DFT results

Crystal; Symmetry; System; Functional; Result
mercury scandium technetium oxide (HgScTc2O8); P-3m1, trigonal; -; HSE; theoretical band gap 0.00 eV
RaFe2Se4; I4/m; -; r²SCAN+rVV10 shifted to the HSE06 gap; "theoretical onset energy in excess of the band gap Eg 0.34 eV; photon energy hν at the 10 per micron onset of direct absorption 2.26 eV; α at 589 nm (direct transitions only) 0.00 per μm; theoretical maximum power conversion efficiency of a 0.5 μm thick solar cell from direct absorption 14.8 %"
C11H12ClN3O; P-1; -; r²SCAN+rVV10; "density-of-states mass of conduction electrons 4.0 m_0; conduction band effective density of states Nc at 300 K 2e+20 cm^-3; energy separation to the next conduction band 0.32 eV; mh* 11 m_0; mdh* 11 m_0; effective density of states in the valence band at 300 K 9e+20 cm^-3"
LaIr2Ga5 intermetallic; Immm, orthorhombic; -; r²SCAN; "modulus of rigidity 38.4 GPa; Young's modulus (Y) 102 GPa; Poisson's ratio ν 0.33; density 9.79 g cm⁻³; K 98.6 GPa; AU 0.41"
vanadium cobalt boride (V2Co3B2); Cmmm, orthorhombic; -; r²SCAN; "saturation magnetisation μ_0M_s 0.79 T; spin polarization at the Fermi level -17 %"
gold aluminum sulfide (AuAlS2); Pccm, orthorhombic; -; r²SCAN+rVV10; compression modulus 30 GPa
AsO2; P-1, triclinic; -; HSE; "theoretical minimum direct energy gap 4.94 eV; theoretical SOC-corrected band gap 4.68 eV"
LaTiTeO6; P312, trigonal; -; r²SCAN; "C11 245 GPa; C12 133 GPa; C13 87.4 GPa; C33 158 GPa; C44 56.8 GPa; C15 23.0 GPa"
Na7Au9S8; C2; temperature: 300; Boltzmann equation in the hybrid HSE06; average phonon linewidth-to-frequency ratio at 300 K from the Boltzmann transport equation with HSE06 8.10 %
scandium iron telluride (Sc7Fe2Te2); Imm2, orthorhombic; -; r²SCAN; "log-log slope of magnetic moment versus volume 1.29; K 69.5 GPa"
YScV2O8; I-4m2; -; r²SCAN; "electron Fröhlich parameter αe 2.70; stabilisation energy of the electron polaron 186 meV; effective mass of the electron polaron 2.0 m_0; hole polaron coupling constant (Froehlich alpha) 5.42; hole polaron binding energy 389 meV; average energy of the polar longitudinal-optic modes 66 meV"
Ag6CrSiO8; I41/amd, tetragonal; -; HSE06 + SOC; "intrinsic σ/τ along the a axis at 600 K 0.0054 ×10¹⁸ per Ω m s; intrinsic σ/τ along the a axis at 900 K 0.086 ×10¹⁸ per Ω m s; intrinsic σ/τ along c at 600 K 0.0069 ×10¹⁸ per Ω m s; intrinsic σ/τ along c at 900 K 0.11 ×10¹⁸ per Ω m s"